First-principles data

Formula	Symmetry	Case	Theory	Remark	Result	experiment
RbGeVBr6	P312	-	r2SCAN+U+rVV10	-	magnetic Curie temperature 12 K; MFA critical temperature Tc 25 K; Weiss temperature θW 25 K; magnon bandwidth 9.8 meV	-
Si (silicon)	I-43m	-	r2SCAN with spin–orbit coupling	-	SOC-corrected r2SCAN band gap 1.49 eV	Si (Fd-3m): band gap 1.09 eV (pure)
Sr2Hf3O8	C2/m	strontium vacancy, in the growth that favours it most	r2SCAN with HSE06 band edges	-	charge-state +3 formation energy (EF at the VB maximum) 1.64 eV; charge-state +1 formation energy (EF at the VB maximum) 4.27 eV; charge-state 0 formation energy (EF at the VB maximum) 5.21 eV; charge-state -1 formation energy (EF at the VB maximum) 5.80 eV; charge-state -2 formation energy (EF at the VB maximum) 7.47 eV	-
Sr2Ca3Sb4(010) surface	P21/c	outermost layer Sr, subsurface Ca	r2SCAN+rVV10	-	E_surf 0.71 J/m²	-
Li3Y2USe6	C2/m	-	r²SCAN	-	EFG tensor eigenvalue Vzz for Y 0.39 ×10²¹ V/m²; EFG asymmetry (Y) 0.21	-
PaTaO5	C2/c	-	r2SCAN shifted to the HSE06 gap	-	static refractive index n(0) 2.11; ε_inf 4.45; refractive index n (λ = 589 nm) 2.16; optical anisotropy Δn in the long-wavelength limit 0.128; Δn at 589 nm 0.134; Abbe no. 28	-
CuSc2InS4	Cmcm	-	r²SCAN	-	absolute value of eQV_zz/h at the scandium nucleus 3.32 MHz; maximum scandium nuclear quadrupole resonance (NQR) frequency 0.678 MHz; EFG tensor eigenvalue Vzz for In 3.85 ×10²¹ V/m²; EFG asymmetry (In) 0.28; absolute value of eQV_zz/h at the indium nucleus 71.9 MHz; maximum indium nuclear quadrupole resonance (NQR) frequency 11.9 MHz	-
DyCu(TeO3)2Cl	P21/c	-	r2SCAN+U	-	largest local spin moment inside an atomic sphere, neglecting 4f moments 0.71 μB; energy change from the most favourable altermagnetic order to the most favourable competing order -3.3 meV per magnetic atom	-
AgSbH2Cl8	C2/m	-	r2SCAN+rVV10	-	EFG tensor eigenvalue Vzz for H 2.28 ×10²¹ V/m²; EFG asymmetry (H) 0.03; absolute value of eQV_zz/h at the hydrogen nucleus 0.158 MHz; maximum hydrogen nuclear quadrupole resonance (NQR) frequency 0.119 MHz	-
LaCN2I	P21/m	-	r²SCAN	without LO-TO splitting	highest optical phonon frequency at Γ 2017 cm-1	-
a-Ni54Ti27Hf19	-	-	r²SCAN	a learned potential made the glass; this method failed its lab check	total thermal conductivity k (600 K) 8.16 W/mK	-
Pb3P4O13	P-1	-	r²SCAN	-	K0 59 GPa	-